First-principles data

formula  space group  method  remark  result
In2Se4Sn  I-4m2  PET-OMat-S (machine-learned potential)  -  cell volume (Z = 2) 384.7 Å³; volume per atom 27.48 Å³
Ba5O15Ta4  P-3m1  r2SCAN meta-GGA  -  unit cell volume 345.1 Å³; number of atoms in the cell 24
Ca2Cu2Ge2Sr  R-3m  r2SCAN meta-GGA  -  volume of the unit cell (hexagonal axes) 493.3 Å³; number of formula units Z 3
MoNb  Cmmm  PET-OMAD-S (machine-learned potential)  -  volume of the conventional unit cell 65.25 Å³; number of atoms in the cell 4; volume per atom 16.31 Å³
Cl2F6MoV  Fm-3m  GGA-PBE  not the ground state  unit cell volume 543.9 Å³; number of formula units Z 4
AlCCr2 MAX phase  P6_3/mmc  r2SCAN meta-GGA  -  volume of the unit cell 90.16 Å³; number of atoms in the cell 8
Hg3STe2  C2  HSE06 hybrid DFT  -  volume of the unit cell (12 atoms) 383.6 Å³
O8SnTi2Zr  P-4m2  GGA-PBEsol  -  unit-cell volume (Z = 1) 125.6 Å³
CsRb2Au3Bi2  P63/mmc  r2SCAN+rVV10  -  volume of the unit cell 558.2 Å³; number of formula units Z 2; volume per atom 34.89 Å³
OSbTbZn  P4/nmm  r2SCAN meta-GGA  -  unit-cell volume (Z = 2) 156.6 Å³
vacancy-ordered double perovskite Cs2HfI6  -  GGA-PBEsol  -  unit cell volume (Z = 4) 1530 Å³
CaI4LiNa  P2/m  r2SCAN meta-GGA  -  cell volume V (7 atoms) 250.0 Å³; volume per atom 35.71 Å³
Ti3MoGe2  P2/m  r2SCAN meta-GGA  -  unit cell volume (6 atoms) 92.90 Å³
Ag3SbS3  P21/c  r2SCAN+rVV10  -  cell volume (28 atoms) 600.0 Å³
IrPd3Si4  Pm  PET-OMat-S (machine-learned potential)  -  unit cell volume (Z = 1) 119.3 Å³
PrRu2Si2  I4/mmm  r2SCAN meta-GGA  -  volume of the unit cell (Z = 2) 175.1 Å³
CSTl2V  P-6m2  DFT-LDA  doubtful  cell volume 93.61 Å³; number of atoms in the cell 5; volume per atom 18.72 Å³
AlFe6Ga  P4/mmm  GGA-PBE  -  unit cell volume 97.52 Å³; number of formula units Z 1
K2HOBr  P21/m  MACE-MPA-0 (machine-learned potential)  -  unit cell volume (10 atoms) 240.8 Å³
trigonal Te  P3221  DFT-LDA  -  unit-cell volume 95.20 Å³; number of atoms in the cell 3
CeHfO4  I41/a  r2SCAN meta-GGA  -  unit cell volume 298.8 Å³; number of formula units Z 4; volume per atom 12.45 Å³
AlBN2  P3m1  PET-OMAD-S (machine-learned potential)  -  cell volume (Z = 1) 32.88 Å³; volume per atom 8.219 Å³
Cl7Cs3P  P4/mbm  r2SCAN+rVV10  -  unit cell volume (Z = 2) 680.9 Å³
PtSbZn  F-43m  mBEEF  -  unit cell volume (Z = 4) 232.3 Å³
Al5GaP6  Pmm2  PET-OMAD-S (machine-learned potential)  -  unit cell volume (12 atoms) 244.9 Å³
Al2BaS4  I422  r2SCAN+rVV10  -  volume of the unit cell 353.1 Å³; number of formula units Z 2
CuGaSnZr  P-1  GGA-PBEsol  -  unit cell volume 69.60 Å³; number of formula units Z 1
C6H5NO2  P-1  HSE06+D3  -  unit cell volume 268.0 Å³; number of formula units Z 2
Hf2Ir5Ni  P4/mmm  r2SCAN meta-GGA  -  unit cell volume (8 atoms) 119.4 Å³; volume per atom 14.93 Å³
N2S3Y4  P-3m1  r2SCAN+rVV10  -  volume of the unit cell 179.2 Å³; number of formula units Z 1
Ge4SSe2Te  P4/mmm  PET-MAD-S 1.6 (machine-learned potential)  -  unit cell volume 183.8 Å³; number of atoms in the cell 8
rock salt SSn  Fm-3m  GGA-PBEsol  -  volume of the unit cell 189.2 Å³; number of atoms in the cell 8